{"formula": "GeHfO3", "sg": "R3m", "xc": "LAK", "volume of the conventional unit cell (hexagonal axes) [Å³]": 213.6, "number of formula units Z": 3, "volume per atom [Å³]": 14.24}
{"formula": "rhombohedral BaTiO3", "sg": "R3m", "xc": "LDA", "volume of the unit cell (hexagonal axes) [Å³]": 184.6, "number of formula units Z": 3}
{"formula": "ordered Sn0.5Ge0.5O2", "sg": "Pmn2_1", "xc": "PBEsol", "volume of the conventional unit cell [Å³]": 129.5, "number of atoms in the cell": 12}
{"formula": "Ga2B4N5P", "sg": "P3m1", "xc": "r2SCAN+rVV10", "volume of the unit cell (12 atoms) [Å³]": 123.8}
{"formula": "C24H15F6O8AsS8", "sg": "P-1", "xc": "rVV10", "cell volume (Z = 1) [Å³]": 704.9}
{"formula": "rock-salt ytterbium(II) sulfide", "sg": "Fm-3m", "xc": "vdW-DF2", "volume of the conventional unit cell [Å³]": 189.9, "number of formula units Z": 4}
{"formula": "VFe2Co", "sg": "P4/mmm", "xc": "PBEsol", "remark": "doubtful", "unit cell volume [Å³]": 44.58, "number of atoms in the cell": 4, "volume per atom [Å³]": 11.15}
{"formula": "CsPO3", "sg": "P21", "xc": "r2SCAN", "unit-cell volume [Å³]": 198.9, "number of formula units Z": 2}